Computed values

MoLi4O5 (C2/c) | r2SCAN+U, harmonic, at constant volume | r2SCAN+U harmonic constant-volume heat capacity at 298 K: 180 J/(mol K)
Y4Ni3ZrO14 (R-3m) | r2SCAN+U, harmonic, at constant volume | r2SCAN+U harmonic constant-volume heat capacity at 298 K: 414 J/(mol K)
lithium metatitanate (Li2TiO3) (C2/c) | r2SCAN+U, harmonic, at constant volume | r2SCAN+U harmonic constant-volume heat capacity at 298 K: 109.8 J/(mol K); vs lab value: Li2TiO3 (A): heat capacity 109.65 J/(mol K) (298 K)
NiZnLa2O6 (R-3) | r2SCAN+U, harmonic, at constant volume | r2SCAN+U harmonic constant-volume heat capacity at 298 K: 200 J/(mol K)
WMg3O6 (R3) | r2SCAN+U, harmonic, at constant volume | r2SCAN+U harmonic constant-volume heat capacity at 298 K: 182 J/(mol K)
Ni4Pr8O17 (C2), element: O | r2SCAN+U, harmonic, at constant volume | r2SCAN+U harmonic constant-volume heat capacity at 298 K: 597 J/(mol K)
hexagonal FeInO3 (P63/mmc) | harmonic phonons (r2SCAN+U, with PBEsol+U's Born charges) | r2SCAN+U harmonic constant-volume heat capacity at 298 K: 97.0 J/(mol K)
Fe5O8 (P43212), element: Fe | r2SCAN+U, harmonic, at constant volume | r2SCAN+U harmonic constant-volume heat capacity at 298 K: 248 J/(mol K)
FeMn2YSr2O9 (P-3c1) | r2SCAN+U, harmonic, at constant volume | r2SCAN+U harmonic constant-volume heat capacity at 298 K: 294 J/(mol K)